Formula, Space group, Functional, Result
Cs2CuF6, I4/mmm, DFT-r2SCAN, volumetric mass density 4.14 g cm⁻³; crystal binding energy relative to isolated atoms 3.39 eV/atom
hexagonal K2TiH6, "P-62m, no. 189", r2SCAN+rVV10, volumetric mass density 2.17 g cm⁻³; energy above the convex hull of competing phases -9 meV per atom; crystal binding energy relative to isolated atoms 2.65 eV/atom
cubic Nb3Ir4Sn4, "P-43m, no. 215", DFT-r2SCAN, volumetric mass density 10.60 g cm⁻³; energy above the convex hull of competing phases 306 meV per atom; crystal binding energy relative to isolated atoms 5.82 eV/atom; electronic DOS g(EF) 0.88 per eV per atom
hexagonal Ta2V3P, "P63/mmc, no. 194", DFT-r2SCAN, volumetric mass density 10.54 g cm⁻³; crystal binding energy relative to isolated atoms 6.05 eV/atom; electronic DOS g(EF) 0.74 per eV per atom